Crystal, Symmetry, Functional, Result
Ra2LuAsO6, Fm-3m, r2SCAN shifted to the HSE06 gap, static index of refraction (electronic only) 2.01; clamped-ion dielectric permittivity ε(∞) 4.06; 589 nm refractive index 2.05; Abbe's number 45; energy at which direct absorption first reaches 1 per micrometre 4.66 eV; theoretical energy difference ΔE (absorption onset minus band gap) 0.17 eV
HfZnGa, P-6m2, r2SCAN, DOS(EF) 0.33 per eV per atom
Ga2Pt2NbTa, Pm, r2SCAN, E_above_hull 0.0 meV atom⁻¹; cohesive energy 5.95 eV per atom; crystallographic density Dx 12.21 g/cm3; ΔHf (incl. SOC) -0.717 eV per atom
MgIn5Sn4, P4/mmm, r2SCAN, Re(ε) at 633 nm -38; imaginary part of the relative permittivity at 633 nm 19
Sr2Pd4AlSn3, P-4m2, r2SCAN, formation energy per atom -0.75 eV per atom
ReYbN3, C2/c, r2SCAN, per-atom electron population of the occupied N(2p) states 4.0; DOS-weighted average of E − E_VBM over occupied N 2p states -4.57 eV
MnFe2, P-3m1, PBEsol+SOC, net magnetic moment μ 1.60 μB/atom
CaSr2Cs3Br9, P-3m1, r2SCAN+rVV10, nearest-neighbour bond length d(Ca–Br) 2.83 Å; nearest-neighbour bond length d(Sr–Br) 2.95 Å; nearest-neighbour bond length d(Cs–Br) 4.11 Å